First-principles data

Within r²SCAN+rVV10, Sr2YbAsCl3 [P4/mmm] is found to have a VB1–VB2 splitting of 0.00 eV.

Within DFT-r2SCAN, the (10-11) facet of intermetallic Fe₃Co [P-6m2] is found to have a surface energy σ of 2.11 J/m^2.

Within r²SCAN and PBEsol+U, CeCuS2 [P21/c] is found to have a frequency of the most intense IR-active phonon of 188 cm^-1, a band strength A of the most intense IR absorption of 463 km/mol, a total IR intensity of 1769 km/mol and a highest infrared-active longitudinal optical mode frequency of 307 cm^-1.

A Cl atom occupying an O lattice site in yttrium scandium oxide Y₃ScO₆ [R-3] (frac. coords [0.03, 0.21, 0.4], Wyckoff symbol 18f) was studied in r²SCAN with HSE06 band edges, where its ZPL energy for hole capture by the 0 charge state equals 5.02 eV, its E_rel (h⁺ capture at q = 0) equals 1.21 eV, its mean phonon energy Eph for capture of a hole by the 0 charge state equals 52 meV, its lower bound on the Huang–Rhys factor S for hole capture in charge state 0 equals 23.2, its classical activation energy for non-radiative capture of a hole by the defect with charge 0 equals 2.98 eV and its emission peak energy for radiative hole capture in charge state 0 equals 3.80 eV.

Within DFT-r2SCAN, the beryllium tin nitride BeSnN₂ [Pna2₁] is found to have a Be RMS displacement per axis at 0 K of 0.060 Å, a Sn RMS displacement per axis at 0 K of 0.031 Å and a N RMS displacement per axis at 0 K of 0.050 Å.

Within PBE0, an Al atom occupying a Hf lattice site in ordered Hf₀.₅Zr₀.₅O₂ [Pc] (ordered arrangement of the alloy atoms) (remark: the host may rearrange around Al_Hf(+1)) is found to have a trap level Et − Ev (+/0) of 0.89 eV.

Within DFT-r2SCAN, cupric selenide (CuSe) [P6₃mc] is found to have a mean Cu Bader volume of 14.2 Å3 and a mean Se Bader volume of 26.1 Å3.

the tantalum vanadium carbide Ta₅VC₃ [P3m1] was studied in MACE-MPA-0 (machine-learned potential) (remark: without LO-TO splitting), where its top zone-centre optical mode equals 585 cm^-1.

the magnesium manganese selenide MgMnSe₂ [P-4m2] was studied in r²SCAN+rVV10 and HSE06, where its elastic tensor component C11 equals 77.9 GPa, its elastic tensor component C12 equals 33.1 GPa, its elastic tensor component C13 equals 46.7 GPa, its elastic tensor component C33 equals 65.0 GPa, its elastic tensor component C44 equals 22.5 GPa and its elastic tensor component C66 equals 9.3 GPa.

Within rev-vdW-DF2, RhCuTe4 [P2/m] (-0.8% uniaxial strain along [100]) is found to have a density of states within about 0.2 eV of the Fermi energy of 0.316 states/eV per atom.

Within DFT-r2SCAN, Ca4Ta2O9 [P-3c1] (at 600 K) is found to have a cubic-to-harmonic force ratio in percent at classical thermal displacements of 22, a percent 4-phonon contribution to τ⁻¹ of heat-carrying phonons of 8 and a tunnelling contribution as a percentage of thermal conductivity of 25.

Within r²SCAN+rVV10 with HSE06 band edges, Ce vacancy in Na2CeSb2S6 [C2/m] (in the growth that favours it most) is found to have a defect formation energy ΔHD,q (q = +2, EF = EV) of 0.60 eV, a defect formation energy ΔHD,q (q = +1, EF = EV) of 0.89 eV, a defect formation energy ΔHD,q (q = 0, EF = EV) of 1.26 eV and a defect formation energy ΔHD,q (q = -4, EF = EV) of 3.56 eV.